BaZrAsPO8 (space group No. 8), -0.8% biaxial strain parallel to (001); EV93; mean electronic relative permittivity 3.080; long-wavelength refractive index (mean over directions) 1.755
InSi23 (space group No. 223), at T = 600 K; r2SCAN (remark: metallic, and in good metals electrons carry most of the heat; the lattice part leaves out scattering by electrons, so may be too high); lattice thermal conductivity 7.2 W/(m K); isotopically pure lattice thermal conductivity 7.2 W/(m K); lattice thermal conductivity in 100 nm grains 4.0 W/(m K); lattice thermal diffusivity 4.0 mm²/s; isochoric heat capacity 1.77 MJ/(m³ K); heat capacity weighted anharmonic linewidth percent of frequency 0.86
Sr3Co2O5Br2 (space group C2); r2SCAN+U+rVV10; volume 18.7 Å³/atom
Sc5RuIr4 (space group P4/mmm); r2SCAN; states at the Fermi level 0.20 per eV per atom
SrOsO3(010) surface (space group No. 62), outermost layer a half-occupied layer of Os, subsurface O; r2SCAN; work function 4.74 eV
ZrMo2O8 (space group No. 12), Cl dopant on an O site (Cl_O), lattice site 4i, frac. coords [0.39, 0, 0.63]; HSE06; emission width at 300 K (hole capture at charge 0) 0.75 eV
MgF2 (100)/ML WS2; r2SCAN+rVV10 (remark: an idealized interface; this method failed its lab check); inverse interface capacitance with frozen ions 15.9 m²/F; added equivalent oxide thickness with frozen ions 5.5 Å
In2Ga2AlP5 (space group I-4m2); GFN1-xTB (tight binding); lowest optical phonon at the zone centre (negative if imaginary) 49.64 cm⁻¹
MgAs2O6 (space group No. 162); r2SCAN+U; bulk modulus 152 GPa
AlBN2 (space group No. 8), +0.5% biaxial strain parallel to (100); r2SCAN+rVV10; volume 9.0 Å³/atom
BaAu2Sn4 (space group No. 136); r2SCAN; electrons per atom (filled shells, Ba 5p) 6.0; band centre from the Fermi level (filled shells, Ba 5p) -13.98 eV; electrons per atom (filled shells, Au 5d) 9.7; band centre from the Fermi level (filled shells, Au 5d) -4.91 eV; electrons per atom (filled shells, Sn 5s) 1.7; band centre from the Fermi level (filled shells, Sn 5s) -6.86 eV
HP3-SiS2, missing S atom (V_S); DD-RSH-CAM; transition level above valence band (+2/0) 1.60 eV; transition level below conduction band (+2/0) 3.30 eV; transition level above valence band (0/-1) 3.87 eV; transition level below conduction band (0/-1) 1.04 eV; transition level above valence band (-1/-2) 4.11 eV; transition level below conduction band (-1/-2) 0.80 eV